Computed values

When gamma-Y2Si2O7 (No. 14) is calculated with derived from the RPA on formation and cohesion (on PBEsol's orbitals), the RPA formation energy per O atom is -5.48 eV.